Computed values

Crystal	Space group	Functional	Result
AuSn(10-11)/HgCdO2(100)	-	r2SCAN+rVV10	shortest film–substrate distance 2.00 angstrom; potential step due to the interface dipole -0.31 eV
Pd14FeHf5	P4/m	DFT-r2SCAN	largest local moment 2.27 μB; saturation magnetisation μ_0M_s 0.00 T; magnitude of the spin polarisation of the Fermi-level density of states 0.00 %; energy of the lowest non-ferromagnetic order relative to the ferromagnetic state -41 meV per magnetic atom